Formula  Space group  Functional  Result
FeCo2Pd  P4/mmm  DFT (PBEsol)  magnetic moment 6.43 μB per formula unit
HfTaSe  P4/nmm  DFT (r2SCAN)  net moment per formula unit 0.00 μB